formula	symmetry	functional	result
LuNbO4	P-4m2	PBE	conventional cell volume 67.35 Å³; number of formula units Z 1
Rb3SbSe4	I-43m, No. 217	r²SCAN	volume of the conventional unit cell 581.3 Å³; number of atoms in the cell 16
AlAgPdPt	P4mm, No. 99	LDA	volume of the unit cell (Z = 1) 57.75 Å³
CoCr	P4/mmm, No. 123	PBEsol	unit-cell volume (2 atoms) 20.83 Å³; volume per atom 10.42 Å³
InPb	I-4m2, No. 119	MACE-MPA-0 (machine-learned potential)	cell volume 123.1 Å³; number of atoms in the cell 4
TaCa2KO5	Immm, No. 71	PBEsol	unit cell volume 255.6 Å³; number of formula units Z 2; volume per atom 14.20 Å³
tetragonal AgCsCl2	-	r2SCAN+rVV10	volume of the conventional unit cell (8 atoms) 243.8 Å³; volume per atom 30.47 Å³
Zn2BeSeTe2	P6_3mc, No. 186	MACE-MPA-0 (machine-learned potential)	unit cell volume (Z = 2) 305.3 Å³
C54 titanium disilicide	-	r²SCAN	unit-cell volume (24 atoms) 335.0 Å³
Pd3W	Pm-3m, No. 221	PBEsol	cell volume V 58.66 Å³; number of atoms in the cell 4
Sn4Fe2LiNaO12	C2, No. 5	r2SCAN+U	unit cell volume 530.8 Å³; number of formula units Z 2
Zn4Cd2S2TeSe3	C2, No. 5	HSE06	unit cell volume (Z = 2) 533.0 Å³; volume per atom 22.21 Å³